{"compound": "AgAuGa2Te4", "space_group": "I-4", "method": "r2SCAN+rVV10", "electric field gradient Vzz at Ag [×10²¹ V/m²]": 2.04, "electric field gradient asymmetry η at the silver nucleus": 0.00, "electric field gradient Vzz at Te [×10²¹ V/m²]": -26.2, "electric field gradient asymmetry η at the tellurium nucleus": 0.67}
{"compound": "W₂FeB₂", "space_group": "Immm", "method": "r2SCAN", "electric field gradient Vzz at W [×10²¹ V/m²]": 2.77, "electric field gradient asymmetry η at the tungsten nucleus": 0.04, "electric field gradient Vzz at Fe [×10²¹ V/m²]": 2.69, "electric field gradient asymmetry η at the iron nucleus": 0.82, "electric field gradient Vzz at B [×10²¹ V/m²]": -0.37, "electric field gradient asymmetry η at the boron nucleus": 0.58}
{"compound": "C₁₈H₁₆N₂S₂", "space_group": "P2₁/c", "method": "r2SCAN+rVV10", "electric field gradient Vzz at N [×10²¹ V/m²]": -9.23, "electric field gradient asymmetry η at the nitrogen nucleus": 0.25, "absolute value of eQV_zz/h at the nitrogen nucleus [MHz]": 4.56, "highest nuclear quadrupole resonance frequency of nitrogen [MHz]": 3.71, "electric field gradient Vzz at S [×10²¹ V/m²]": -22.7, "electric field gradient asymmetry η at the sulfur nucleus": 0.78}
{"compound": "Nb6WSn", "space_group": "Pm-3", "method": "r2SCAN", "electric field gradient Vzz at Nb [×10²¹ V/m²]": -11.8, "electric field gradient asymmetry η at the niobium nucleus": 0.78, "absolute value of eQV_zz/h at the niobium nucleus [MHz]": 91.6, "highest nuclear quadrupole resonance frequency of niobium [MHz]": 14.5, "electric field gradient Vzz at W [×10²¹ V/m²]": 0.00, "electric field gradient Vzz at Sn [×10²¹ V/m²]": 0.00}